DFT results

With HSEsol, we obtain for monoclinic Ag2CS3 (space group P2_1/m, monoclinic) a volume of 20.5 Å³/atom.